formula, space group, theory, elastic Debye temperature [K]
Zr₃Ta₅N₆, C2/m, PBEsol, 472.0